First-principles data

- orthorhombic Li₁₁Ti₂₄N₃₆ [Pmmm]: DFT (r2SCAN) unit cell volume 668.1 Å³, number of formula units Z 1, volume per atom 9.410 Å³
- monoclinic LaPd₁₁Ag₂₄ [Cm]: DFT (r2SCAN) unit cell volume 1218 Å³, number of formula units Z 2
- monoclinic Ag₃O₂(CO₃)₂ [P2₁/c]: DFT (r2SCAN) unit cell volume (Z = 2) 345.8 Å³
- Zn3Mn6O16 [P21]: r2SCAN+U unit cell volume 543.5 Å³, number of formula units Z 2
- tetragonal ZrCo₃Al₂ [P4/mmm]: EAM (force field) unit cell volume (Z = 1) 85.35 Å³, volume per atom 14.23 Å³
- orthorhombic Sr₃Ag [Pnma]: DFT (r2SCAN) unit cell volume (16 atoms) 687.8 Å³, volume per atom 42.99 Å³
- PdCu3N [Pm-3m]: DFT (LDA) unit cell volume (Z = 1) 53.89 Å³, volume per atom 10.78 Å³
- monoclinic BiSb₃Se₂Te₄ [Cm]: PET-MAD-S 1.6 (machine-learned potential) unit cell volume 661.6 Å³, number of atoms in the cell 20